Computed values

1. CoIrPt8 (#83): HSEsol (remark: doubtful) energy of mixing ΔE_mix (reference states: CoPt4 and IrPt4, both in space group I4/m) -10.87 meV per atom